First-principles data

tetragonal Ta4AlGe [I422] was studied in LDA, where its cell volume V equals 194.7 Å³ and its number of atoms in the cell equals 12.
NaNbO3 [R3c] was studied in r2SCAN, where its cell volume V (hexagonal axes, 30 atoms) equals 359.1 Å³.
Within CHGNet 0.3.0 (machine-learned potential), tetragonal BaPbNb2O6 [P4mm] is found to have a cell volume V of 142.0 Å³, a number of atoms in the cell of 10 and a volume per atom of 14.20 Å³.
Within r2SCAN+U+rVV10, orthorhombic SnMo2O6 [Pmn21] is found to have a cell volume V of 210.1 Å³ and a number of atoms in the cell of 18.